DFT (r2SCAN) run on ScMnTl2O6 (P1) finished: energy above hull = 105 meV/atom, cohesive energy = 4.67 eV/atom, density = 8.15 g/cm³, formation energy with spin-orbit coupling = -1.803 eV/atom